Cs2SnSbH (space group P21/m) / r2SCAN+rVV10 / energy above hull 0.0 meV/atom / cohesive energy 2.49 eV/atom / density 4.44 g/cm³ / formation energy with spin-orbit coupling -0.460 eV/atom
C18H17ClO2S (space group P-1) / r2SCAN+rVV10 / energy above hull 189 meV/atom / cohesive energy 4.95 eV/atom / density 1.47 g/cm³
KScNb6Cl18 (space group No. 146) / r2SCAN / energy above hull 0.0 meV/atom / cohesive energy 4.33 eV/atom / density 3.38 g/cm³
Rb2Cd2SeS2 (space group C2/m) / r2SCAN+rVV10 / energy above hull 56 meV/atom / cohesive energy 2.92 eV/atom / density 4.24 g/cm³
Rb2LaGaO4 (space group I-4) / r2SCAN / energy above hull 83 meV/atom / cohesive energy 4.79 eV/atom / density 4.62 g/cm³
BiCrS3 (space group P21/m) / r2SCAN+rVV10 / energy above hull 102 meV/atom / cohesive energy 3.76 eV/atom / density 5.41 g/cm³ / formation energy with spin-orbit coupling -0.606 eV/atom
CaMoO3 (space group No. 2) / r2SCAN+U / energy above hull 0.0 meV/atom / density 5.08 g/cm³; vs observed: CaMoO3 (perovskite type, Pnma): density 5.171 g/cm³ (X-ray cell volume)
C20H36N2O4 (space group No. 2) / r2SCAN+rVV10 / energy above hull 97 meV/atom / cohesive energy 4.45 eV/atom / density 1.22 g/cm³
TiVRhGa (space group No. 216) / r2SCAN / energy above hull 0.0 meV/atom / cohesive energy 5.12 eV/atom / density 7.82 g/cm³
KAuCl2 (space group No. 166) / r2SCAN+rVV10 / energy above hull 122 meV/atom / cohesive energy 3.06 eV/atom / density 3.57 g/cm³ / formation energy with spin-orbit coupling -1.205 eV/atom
RbOH·3H2O (space group P21/c) / r2SCAN+rVV10 / energy above hull 5 meV/atom / cohesive energy 3.59 eV/atom / density 2.27 g/cm³
TlCuScF6 (space group C2) / r2SCAN+U / energy above hull 52 meV/atom / density 4.60 g/cm³ / formation energy with spin-orbit coupling -2.907 eV/atom
OsSi2 (space group Cmce) / r2SCAN / energy above hull 0.0 meV/atom / cohesive energy 6.30 eV/atom / density 9.66 g/cm³ / formation energy with spin-orbit coupling -0.464 eV/atom; vs observed: density 9.66 g/cm³ (orthorhombic), formation enthalpy -24.6 kcal/mol (298 K)
CsBaCrF6 (space group Imma) / r2SCAN+U / energy above hull 46 meV/atom / density 4.28 g/cm³
C14H11ErN2O11 (space group No. 2) / r2SCAN+rVV10 (remark: 4f levels left out) / energy above hull 158 meV/atom / density 2.45 g/cm³
CsPuSnCl6 (space group No. 149) / r2SCAN+U / energy above hull 37 meV/atom / density 3.35 g/cm³
SrInIO6 (space group No. 163) / r2SCAN / energy above hull 0.0 meV/atom / cohesive energy 4.03 eV/atom / density 5.31 g/cm³ / formation energy with spin-orbit coupling -1.519 eV/atom
CsKPo (space group No. 129) / r2SCAN+rVV10 / energy above hull 22 meV/atom / cohesive energy 2.50 eV/atom / density 4.30 g/cm³ / formation energy with spin-orbit coupling -1.050 eV/atom
SrCe2O4 (space group No. 62) / r2SCAN+U / energy above hull 21 meV/atom / density 6.28 g/cm³
Na2CeCl5 (space group No. 63) / r2SCAN+U / energy above hull 68 meV/atom / density 2.37 g/cm³
PbZnCl4 (space group I41/amd) / r2SCAN+rVV10 / energy above hull 41 meV/atom / cohesive energy 3.07 eV/atom / density 4.06 g/cm³ / formation energy with spin-orbit coupling -1.346 eV/atom
trisodium antimonate (Na3SbO4) (space group No. 13) / r2SCAN / energy above hull 0.0 meV/atom / cohesive energy 3.97 eV/atom / density 4.36 g/cm³ / formation energy with spin-orbit coupling -1.825 eV/atom; vs observed: Na3SbO4 (phase not stated): formation enthalpy -352 kcal/mol, or -1.91 eV/atom (298 K)
Mg3SeS2 (space group No. 71) / r2SCAN / energy above hull 15 meV/atom / cohesive energy 3.86 eV/atom / density 3.22 g/cm³
Bi2SeS2 (space group No. 71) / r2SCAN+rVV10 / energy above hull 81 meV/atom / cohesive energy 3.16 eV/atom / density 6.33 g/cm³ / formation energy with spin-orbit coupling -0.243 eV/atom